DFT results

Sm₅Si₃C (P6₃/mcm, #193), Si 2p XPS peak, reference: silicon, in space group 227 by r²SCAN -> electron binding energy with the Fermi level taken as zero 97.36 eV, core-level shift -1.43 eV, initial-state BE shift -0.79 eV, screening contribution to ΔEB -0.64 eV
Ca₂PtGe₃ (P6/mmm, #191), Pt 4f XPS peak, reference: platinum, in space group 225 by r²SCAN -> electron binding energy with the Fermi level taken as zero 71.74 eV, core-level shift 0.67 eV, initial-state BE shift -0.18 eV, screening contribution to ΔEB 0.85 eV
PdF3 (R-3c), Pd 3d core level, reference: palladium, in space group 225 by r²SCAN -> electron binding energy with the Fermi level taken as zero 336.32 eV, core-level shift 1.24 eV, initial-state BE shift 1.76 eV, screening contribution to ΔEB -0.52 eV
ordered Hf₂.₅Zr₀.₅Ru₂ (P4/mmm, #123), Zr 3d XPS peak, reference: zirconium, in space group 194 by r²SCAN -> electron binding energy with the Fermi level taken as zero 178.21 eV, core-level shift -0.59 eV, initial-state BE shift -0.67 eV, screening contribution to ΔEB 0.09 eV
Co₂AlSi₂ (P3̄m1, #164), Co 2p XPS peak, reference: CoTe2, in space group 164 by r²SCAN -> electron binding energy with the Fermi level taken as zero 778.31 eV, core-level shift 0.25 eV, initial-state BE shift 0.22 eV, screening contribution to ΔEB 0.03 eV